Calculated properties

DFT (r2SCAN) run on rhombohedral Al₂B₃ (No. 166), spin-orbit: if heavy finished: r2SCAN square-wire resistivity ρ (w = 8 nm, T = 300 K, any SOC correction included) = 15.1 μΩ cm
DFT (r2SCAN) run on orthorhombic Fe₃Co₃Al₄Si₂ (No. 44), spin-orbit: if heavy finished: r2SCAN square-wire resistivity ρ (w = 8 nm, T = 300 K, any SOC correction included) = 21.1 μΩ cm
DFT (r2SCAN) run on B2 ScAl (Pm-3m) finished: r2SCAN square-wire resistivity ρ (w = 8 nm, T = 300 K, any SOC correction included) = 38.2 μΩ cm, electron Drude lifetime τD at T = 300 K from r2SCAN, with spin–orbit correction if any = 25.0 fs, electron-phonon resistivity at 77 K in the Ziman approximation = 1.93 μΩ cm, ωp (r2SCAN + SOC correction, if any) = 3.66 eV, temperature coefficient of the phonon-limited resistivity at 300 K (r2SCAN, with any spin-orbit correction) = 0.376 % per K, r2SCAN electrical resistivity anisotropy ratio (max/min, including any SOC correction) = 1.00